Calculated properties

Within r²SCAN, triclinic NiPd15BeBi7 (P1, No. 1) is found to have a volume of the conventional unit cell of 427.7 Å³, a number of formula units Z of 1 and a volume per atom of 17.82 Å³. Within WC, β-PbO2 is found to have a volume of the conventional unit cell of 88.75 Å³, a number of atoms in the cell of 6 and a volume per atom of 14.79 Å³.